Computed values

1. Al7C3N3 in P63mc, at 600 K: r²SCAN ω at 50% κph accumulation 163 cm-1, ω at 90% κph accumulation 365 cm-1
2. Ca₃P₂ in C2/m, monoclinic, at a temperature of 600 K: r2SCAN+rVV10 ω at 50% κph accumulation 53 cm-1, ω at 90% κph accumulation 168 cm-1
3. Mg₂GaTaN₄ in Pmn2₁, orthorhombic, at a temperature of 600 K: r²SCAN ω at 50% κph accumulation 70 cm-1, ω at 90% κph accumulation 181 cm-1
4. monoclinic ScOF, at a temperature of 300 K: r²SCAN ω at 50% κph accumulation 125 cm-1, ω at 90% κph accumulation 389 cm-1